K2VAs2 (Ibam)
functional: r²SCAN+rVV10
electron effective mass: 0.31 m_e

monoclinic Cu3ScY2O6 (No. 12)
functional: HLE17
electron effective mass: 0.88 m_e

monoclinic CrAuSe4 (No. 10)
functional: r2SCAN meta-GGA
electron effective mass: 0.55 m_e

InGaS2 (C2/c)
functional: r2SCAN meta-GGA
electron effective mass: 0.29 m_e

monoclinic BiAg5Ba2Se3S3 (No. 8)
functional: r²SCAN+D3(BJ)-ATM
electron effective mass: 0.55 m_e

rhombohedral Ga3AgFr2F12 (No. 166)
functional: r2SCAN meta-GGA
electron effective mass: 0.48 m_e

orthorhombic HgCdCu4Br8 (No. 38)
functional: DFT-LDA
remark: doubtful: the gap is so narrow that the bands may be inverted
electron effective mass: 0.12 m_e

triclinic C9H5N (No. 2), at 3 GPa
functional: PBEsol+D3
remark: doubtful
electron effective mass: 3.20 m_e